DFT results

KNaPuCl6 (space group #163) by r2SCAN+rVV10 -> hole mass (in the ab plane) 8.1 m_e, hole mass (along c) 18 m_e
SnSi3 (space group #59), -4.5% uniaxial strain along [010] by DFT-r2SCAN -> lattice constant a 4.040 Å, lattice constant b 7.718 Å, lattice constant c 5.837 Å, density 3.703 g/cm³, mean distance to the nearest neighbour 2.374 Å, shortest distance from Sn to its first shell of neighbours 2.556 Å